crystal & symmetry & system & method & result \\
\hline
Mg$_3$Pt$_2$AuGa$_3$ & P$\bar{6}$2m, no. 189 & - & DFT-r2SCAN & shear modulus 35.0 GPa; Young's modulus 93.6 GPa; Poisson ratio 0.34; density 9.49 g/cm³; hydrostatic bulk modulus 83.8 GPa; universal anisotropy index 2.4 \\
Au3TaTe4 & P-43m & - & r2SCAN+rVV10 & mean phonon frequency (Au) 72 cm-1; mean phonon frequency (Ta) 131 cm-1; mean phonon frequency (Te) 126 cm-1 \\
Sr2AsBr & R-3m & +2.4% biaxial strain in the (0001) plane & DFT-PBEsol & volume 32.7 Å³ per atom \\
CaLa2Ag3 & P4/mmm & - & DFT-r2SCAN & reflectance (450 nm) 42 %; reflectance (550 nm) 52 %; reflectance (633 nm) 55 %; reflectance (650 nm) 56 % \\
Mg$_4$Co & Ibam, no. 72 & - & DFT-r2SCAN & magnetisation 0.16 T; spin polarisation at Fermi level -3 % \\
CsRbGa3 & I4/mmm & - & DFT-r2SCAN & electron density of states mass 0.37 m_e; effective density of conduction states at 300 K 5.6e+18 per cm³; distance to the next conduction band 0.40 eV; hole mass 0.60 m_e; hole density of states mass 1.3 m_e; effective density of valence states at 300 K 3.7e+19 per cm³ \\
Rb2PaCl6 & P-3m1 & - & r2SCAN+rVV10 & net magnetic moment 0.11 μB per atom \\
TiVBr6 & P-31m & - & r2SCAN+U+rVV10 & hole mass (in the ab plane) 21 m_e; hole mass (along c) 3.0 m_e \\
LaMgPdGe2 & I-4m2 & - & DFT-r2SCAN & plasma frequency 3.85 eV; rms Fermi velocity 6.54 ×10⁵ m/s; resistivity times mean free path 22.6 ×10⁻¹⁶ Ω m²; lowest plasma frequency 3.42 eV; highest plasma frequency 4.05 eV; resistivity times mean free path along best axis 21.8 ×10⁻¹⁶ Ω m² \\
C$_{15}$H$_{18}$O$_3$S$_2$ & Cc, no. 9 & - & r2SCAN+rVV10 & mean Bader charge (C) -0.01 e; mean Bader charge (H) 0.06 e; mean Bader charge (O) -1.31 e; mean Bader charge (S) 1.46 e \\
Ag$_2$HgGeS$_2$Te$_2$ & Fmm2, no. 42 & - & DFT-PBEsol & calculated band gap 0.00 eV \\
cubic CdTe(110) covered by cubic Cu$_3$TaSe$_4$(110) & - & - & r2SCAN+rVV10 & shortest distance across 2.46 Å \\